Simulation summary

When SnGeBi₂S₅ in R3m is calculated with rev-vdW-DF2, the unit-cell volume (hexagonal axes, 27 atoms) is 674.5 Å³ and the volume per atom is 24.98 Å³.

We ran vdW-DF3-opt2 on CdZnGe₂As₄ in I4̄ and found that its unit-cell volume is 389.5 Å³ and its number of formula units Z is 2.

When Y6Rh2Al5ZnGe4 in Amm2 is calculated with SevenNet-l3i5 (machine-learned potential), the unit-cell volume (36 atoms) is 709.0 Å³.

When Laves phase CsBi₂ is calculated with SCAN, the unit-cell volume (24 atoms) is 909.1 Å³.

We ran WC on Sr₄CaS₅ in I4/mmm and found that its unit-cell volume is 520.6 Å³ and its number of formula units Z is 2.

When gamma-Li₂CuZrO₄ is calculated with r2SCAN, the unit-cell volume (Z = 4) is 320.0 Å³ and the volume per atom is 10.00 Å³.

When HfZrSbAs in P-3m1 is calculated with PET-MAD-S 1.6 (machine-learned potential), the unit-cell volume (8 atoms) is 176.3 Å³.

When ZrTiAg in I4mm is calculated with EAM (force field), the unit-cell volume (6 atoms) is 117.4 Å³.